DFT results

1. LaYCo4B4 (P4/mmm): r²SCAN conventional cell volume 124.6 Å³, number of formula units Z 1
2. LiTiRhGe (F-43m): HSE cell volume 215.2 Å³, number of formula units Z 4
3. RuCuGa2 (I4/mmm): r²SCAN unit cell volume 106.8 Å³, number of formula units Z 2, volume per atom 13.35 Å³
4. TiSiC2 (R3m): PET-OMat-S (machine-learned potential) conventional cell volume (hexagonal axes, 12 atoms) 143.2 Å³, volume per atom 11.93 Å³
5. halite (NaCl): r²SCAN volume of the conventional unit cell 175.0 Å³, number of atoms in the cell 8
6. RbInW2O8 (P-3m1): HSE unit cell volume (Z = 1) 234.1 Å³
7. NbNi5 (Cmmm): r²SCAN+rVV10 volume of the conventional unit cell (Z = 2) 136.8 Å³
8. CO2 (Pnma): PET-OMAD-S+D3(BJ) (machine-learned potential) conventional cell volume 181.9 Å³, number of formula units Z 4, volume per atom 15.15 Å³